Calculations on PtSe (R3m, rhombohedral) (+2% biaxial strain in the (0001) plane) with PBEsol yield a lowest zone-center optical phonon frequency (negative if imaginary) of 77.50 cm^-1.

Calculations on wurtzite AlN (P63mc) with r2SCAN yield a lowest zone-center optical phonon frequency (negative if imaginary) of 249.4 cm^-1, an orientation-averaged phonon thermal conductivity at 300 K of 329.8 W/m-K, a κ_ph(300 K) perpendicular to the c axis of 342.0 W/m-K, a c-axis κ_lat at 300 K of 305.4 W/m-K and an average κ_L at 300 K (isotopically pure) of 330.2 W/m-K. In the lab, it shows a thermal conductivity of 260 W/(m K) (wurtzite), a thermal conductivity of 2.85 W/(cm K) (wurtzite, 300 K, highest measured value) and a thermal conductivity of 2.85 W/(cm K) (2H).